When Cu in Fm-3m is calculated with optB88-vdW, the volume of the unit cell is 47.76 Å³ and the number of atoms in the cell is 4.

We ran DFT-PBEsol on CaPb2S4Sn in P2/m and found that its volume of the unit cell is 196.0 Å³ and its number of formula units Z is 1.